Computed values

Mg4Ir2InSn (P-6m2) was studied in r²SCAN, where its field gradient Vzz (In) equals 28.8 ×10²¹ V/m², its field gradient's asymmetry (In) equals 0.00, its quadrupole coupling size (In) equals 537 MHz, its highest NQR line (In) equals 89.5 MHz, its field gradient Vzz (Sn) equals 34.4 ×10²¹ V/m² and its field gradient's asymmetry (Sn) equals 0.00.